First-principles data

CaFe2O4-type BaLa2O4
functional: HSE06
magnetic moment: 0.00 μB/formula unit

MgNiRh2N [P4/mmm]
functional: r2SCAN
magnetic moment: 0.3 μB/formula unit

Nd2CN2O2 [P-3m1]
functional: HSE06
remark: other calculations of this phase find no net moment
magnetic moment: 6.00 μB/formula unit

In9B [C2/m]
functional: r2SCAN
magnetic moment: 0.00 μB/formula unit